{"compound": "BaAg2In5", "space_group": "Immm", "method": "r2SCAN", "mean Bader basin volume V_Bader of Ba [Å3]": 29.3, "mean Bader basin volume V_Bader of Ag [Å3]": 24.0, "mean Bader basin volume V_Bader of In [Å3]": 26.1}
{"compound": "CsMnF4", "space_group": "P4/n", "method": "r2SCAN+U", "mean Bader basin volume V_Bader of Cs [Å3]": 33.1, "mean Bader basin volume V_Bader of Mn [Å3]": 7.7, "mean Bader basin volume V_Bader of F [Å3]": 14.9}
{"compound": "YMg6Zr", "space_group": "P4/mmm", "method": "r2SCAN", "mean Bader basin volume V_Bader of Y [Å3]": 23.2, "mean Bader basin volume V_Bader of Mg [Å3]": 18.1, "mean Bader basin volume V_Bader of Zr [Å3]": 58.1}
{"compound": "La2YCu2Ga2", "space_group": "R-3m", "method": "r2SCAN", "mean Bader basin volume V_Bader of La [Å3]": 27.1, "mean Bader basin volume V_Bader of Y [Å3]": 15.7, "mean Bader basin volume V_Bader of Cu [Å3]": 19.3, "mean Bader basin volume V_Bader of Ga [Å3]": 22.3}
{"compound": "KAmSe2", "space_group": "R-3m", "method": "r2SCAN+rVV10", "mean Bader basin volume V_Bader of K [Å3]": 21.5, "mean Bader basin volume V_Bader of Am [Å3]": 21.5, "mean Bader basin volume V_Bader of Se [Å3]": 38.3}
{"compound": "Zr4MnBi2", "space_group": "I4/mcm", "method": "r2SCAN", "mean Bader basin volume V_Bader of Zr [Å3]": 17.8, "mean Bader basin volume V_Bader of Mn [Å3]": 19.8, "mean Bader basin volume V_Bader of Bi [Å3]": 38.2}
{"compound": "YbCoGa5", "space_group": "P4/mmm", "method": "r2SCAN", "mean Bader basin volume V_Bader of Yb [Å3]": 14.5, "mean Bader basin volume V_Bader of Co [Å3]": 14.0, "mean Bader basin volume V_Bader of Ga [Å3]": 17.5}
{"compound": "FeCoP2", "space_group": "P21/m", "method": "r2SCAN", "mean Bader basin volume V_Bader of Fe [Å3]": 9.1, "mean Bader basin volume V_Bader of Co [Å3]": 9.5, "mean Bader basin volume V_Bader of P [Å3]": 13.0}
{"compound": "Ba2Cu2In", "space_group": "Cmmm", "method": "r2SCAN", "mean Bader basin volume V_Bader of Ba [Å3]": 29.2, "mean Bader basin volume V_Bader of Cu [Å3]": 24.2, "mean Bader basin volume V_Bader of In [Å3]": 42.0}
{"compound": "Ba2Zn6Ga3", "space_group": "P-62m", "method": "r2SCAN", "mean Bader basin volume V_Bader of Ba [Å3]": 26.8, "mean Bader basin volume V_Bader of Zn [Å3]": 19.6, "mean Bader basin volume V_Bader of Ga [Å3]": 23.3}
{"compound": "HgSc(CO3)2", "space_group": "P-1", "method": "r2SCAN", "mean Bader basin volume V_Bader of Hg [Å3]": 24.0, "mean Bader basin volume V_Bader of Sc [Å3]": 8.5, "mean Bader basin volume V_Bader of C [Å3]": 2.9, "mean Bader basin volume V_Bader of O [Å3]": 14.1}
{"compound": "Pd6Al5", "space_group": "Immm", "method": "r2SCAN", "mean Bader basin volume V_Bader of Pd [Å3]": 21.8, "mean Bader basin volume V_Bader of Al [Å3]": 6.4}
{"compound": "FeGaF5", "space_group": "C2/m", "method": "r2SCAN+U", "mean Bader basin volume V_Bader of Fe [Å3]": 10.6, "mean Bader basin volume V_Bader of Ga [Å3]": 6.2, "mean Bader basin volume V_Bader of F [Å3]": 14.2}
{"compound": "K2PbBe2F8", "space_group": "R-3m", "method": "r2SCAN", "mean Bader basin volume V_Bader of K [Å3]": 17.2, "mean Bader basin volume V_Bader of Pb [Å3]": 20.6, "mean Bader basin volume V_Bader of Be [Å3]": 1.3, "mean Bader basin volume V_Bader of F [Å3]": 14.3}
{"compound": "La2Cu4GaGe3", "space_group": "P-4m2", "method": "r2SCAN", "mean Bader basin volume V_Bader of La [Å3]": 21.4, "mean Bader basin volume V_Bader of Cu [Å3]": 15.1, "mean Bader basin volume V_Bader of Ga [Å3]": 17.2, "mean Bader basin volume V_Bader of Ge [Å3]": 20.0}
{"compound": "La2Sc4Ge3O2", "space_group": "I4/mmm", "method": "r2SCAN", "mean Bader basin volume V_Bader of La [Å3]": 25.2, "mean Bader basin volume V_Bader of Sc [Å3]": 11.1, "mean Bader basin volume V_Bader of Ge [Å3]": 33.3, "mean Bader basin volume V_Bader of O [Å3]": 13.6}